Calculated properties

r2SCAN meta-GGA gives Sc4Pd5Cu intermetallic in P4/mmm, No. 123 a mean atoms-in-molecules (AIM) basin volume for Sc of 10.6 Å3, a mean atoms-in-molecules (AIM) basin volume for Pd of 22.6 Å3 and a mean atoms-in-molecules (AIM) basin volume for Cu of 12.8 Å3.
the bands' velocities (r²SCAN, with PBEsol's spin-orbit correction) predicts that Y2Th intermetallic in R-3m, No. 166 has a r²SCAN intraband plasma frequency with spin-orbit coupling correction, if any of 3.82 eV.
r²SCAN+rVV10 gives C8H8Cl2CoN4 in I4122, No. 98 a Vzz(Co) of -12.7 ×10²¹ V/m², a (Vxx − Vyy)/Vzz at the Co site of 0.30, an absolute value of the nuclear quadrupole coupling constant of cobalt of 129 MHz, a max. NQR freq. (Co) of 27.3 MHz, a Vzz(N) of -7.05 ×10²¹ V/m² and a (Vxx − Vyy)/Vzz at the N site of 0.22.
r2SCAN meta-GGA gives amorphous SiO2/HfO2 with an oxide layer of 75% Dy and 25% Ga (remark: a learned potential made the glass) a threshold voltage shift ΔVth of -0.447 V, a thickness increase of 2.43 angstrom and an energy relative to the crystalline oxide, normalised per cation of 0.067 eV.